First-principles data

## 1L-CH/1L-zirconium nitride bromide
r²SCAN+rVV10 results
remark: unreliable, as it has next to no gap
E_b: 13.5 meV/Å²
d_int: 2.83 Å

## 1L-bismuth oxyiodide/1L-zirconium diselenide
r²SCAN+rVV10 results
E_b: 12.3 meV/Å²
d_int: 3.58 Å
interface dipole energy: -0.133 eV